At the r2SCAN meta-GGA level, SrCu2In3 (space group Cmcm) shows an unscreened free-carrier plasma energy ħω_p of 2.90 eV, a minimum unscreened ħω_p over polarizations of 1.93 eV, a ħω of the lowest plasmon of 11.51 eV, a localised surface plasmon Q factor (−ε_1/ε_2) for 633 nm light of 0.05, a solar-weighted absorptance of an optically thick sample of 38 % and a fraction of daylight transmitted by a 10-nm-thick film of 15 %.
According to r2SCAN meta-GGA, Li2AcAlO4 (space group I-42m, no. 121) has a splitting of the top two valence bands of 0.00 eV.
At the DFT (PBEsol) level, GeSe2O6 (space group P21/c, no. 14) ((100) plane strained biaxially by -0.5%) shows a static ε_r of 8.5.
According to HSE06 hybrid DFT, Ba2Cu2SbO6 (space group C2/m, no. 12) has a theoretical bandgap of 0.00 eV.
At the r²SCAN with HSE06 band edges level, Ge on Al's site in TlAlGeS3 (space group P21/m) (remark: further charges may be stable) shows a luminescence band width at 300 K for capture of an electron by the defect with charge +1 of 0.36 eV.
According to r²SCAN+U, Sr2NiTeO6 (space group P21/c, no. 14) (calculated at 300 K) has a κ_L along a in a single 100 nm grain of 2.1 W/(m·K), a lattice thermal conductivity along the b axis within a single 100 nm grain of 2.1 W/(m·K) and a κ_L ∥ c (within one 100 nm grain) of 1.9 W/(m·K).
At the rev-vdW-DF2 level, NaCuBi2O2S2 (space group P-4m2, no. 115) shows an extinction coefficient at 193 nm of 1.985.
According to r²SCAN with HSE06 band edges, a Zn vacancy defect in spinel zinc gallate (space group Fd-3m, no. 227) has a zero-phonon line (ZPL) for electron capture at q = -1 of 2.45 eV, an E_rel (e⁻ capture at q = -1) of 1.06 eV, a mean phonon energy of the q → q − 1 electron-capture transition with q = -1 of 61 meV, a lower bound on the Huang–Rhys factor S for electron capture in charge state -1 of 17.4, a classical energy barrier to non-radiative electron capture by the defect in charge state -1 of 0.46 eV and a vertical emission energy for radiative electron capture by the -1 state of 1.39 eV.
At the r²SCAN+rVV10 level, Ba2GaAsP (space group Pmmn) shows a NN Ga–As separation of 2.41 angstrom, a NN Ga–P separation of 2.45 angstrom and a NN Ba–As separation of 3.33 angstrom.
According to r2SCAN meta-GGA, CaPd2Al2 (space group I4/mmm, no. 139) has a ρλ along the worst axis of 27.8 ×10⁻¹⁶ Ω m².
At the r2SCAN meta-GGA level, Ba2PmSbO6 (space group Fm-3m, no. 225) shows an average volume of barium atoms by Bader partitioning of 23.7 Å^3, an average volume of promethium atoms by Bader partitioning of 14.9 Å^3, an average volume of antimony atoms by Bader partitioning of 8.7 Å^3 and an average volume of oxygen atoms by Bader partitioning of 14.4 Å^3.
According to r2SCAN meta-GGA, RbNH2SO3 (space group Pbca) has a number of electrons in occupied 4p states per Rb atom of 6.0, a barycentre of the filled part of the Rb 4p band referenced to the valence band edge E_v of -8.32 eV, a number of electrons in occupied 2p states per N atom of 4.3, a barycentre of the filled part of the N 2p band referenced to the valence band edge E_v of -4.01 eV, a number of electrons in occupied 1s states per H atom of 0.5 and a barycentre of the filled part of the H 1s band referenced to the valence band edge E_v of -6.78 eV.
According to HSE06 hybrid DFT, Mg4CdTe5 (space group P3m1) has an optical dielectric constant of 5.30, a refraction index of 2.30, a double refraction of 0.022, a normal-incidence reflectance below the band gap of 0.155 and an electronic polarisability of 47.3 Å³ per formula unit.
At the r²SCAN+U level, SrFeBP2O8(OH)2 (space group C2/c, no. 15) shows a ratio of bulk modulus to shear modulus of 1.68, a P-wave velocity V_P of 6.65 km/s, a sound velocity v_T (shear mode) of 3.83 km/s, a Debye sound velocity v_D of 4.26 km/s, a Debye characteristic temperature of 577 K and a theoretical minimum κ_L of 1.7 W/(m·K).
According to r²SCAN+rVV10, KGdSe4 (space group P4/nbm, no. 125) has a mean Gd spin moment together with the spin it induces in its surroundings of 7 μ_B.
According to r2SCAN meta-GGA, the Sc3Cu2Ga (01-13) surface (space group P-3m1, no. 164) has a work function φ of 3.58 eV.
According to r²SCAN+rVV10, a-Al2O3-HfO2 (40 mol% HfO2, balance Al2O3) (remark: a learned potential made the glass) has a mass density ρ_m of 5.11 g/cm3.
According to r2SCAN meta-GGA, Ca2MgZn4In3 (space group P-4m2, no. 115) has a Ca-3d N(E_F) per eV per Ca atom of 0.45, a Zn-3d N(E_F) per eV per Zn atom of 0.010, an In-5s N(E_F) per eV per In atom of 0.029 and an In-5p N(E_F) per eV per In atom of 0.65.
According to r²SCAN shifted to the HSE06 gap, SrTh(PO4)2 (space group C2, no. 5) has a long-wavelength index of refraction of 1.69, an optical dielectric constant of 2.87, a refractive index at a wavelength of 589 nm of 1.71, a zero-frequency electronic birefringence Δn(0) of 0.047, a birefringence at a wavelength of 589 nm of 0.049 and an Abbe no. of 70.
At the r2SCAN meta-GGA level, In3O2F5 (space group Pnma, no. 62) shows a formation energy of -2.50 eV/atom.
According to r2SCAN meta-GGA, Sc2MgMnC (space group P4/mmm, no. 123) has an optical reflectivity R at 450 nm of 44 %, an optical reflectivity R at 550 nm of 47 %, an optical reflectivity R at 633 nm of 51 % and an optical reflectivity R at 650 nm of 49 %.
At the TM level, the (11-20) surface of KCaBr3 (space group R-3) (7.6 Å film) shows an E_vac − E_CBM of 2.31 eV.
According to r2SCAN meta-GGA, FrCdCl3 (space group Pm-3m) (+0.75% shear strain between [110] and [001]) has a theoretical lowest direct bandgap of 2.817 eV.
According to r²SCAN0, NaIn3Sb2Te2 (space group P-4m2, no. 115) has a theoretical bandgap of 1.65 eV.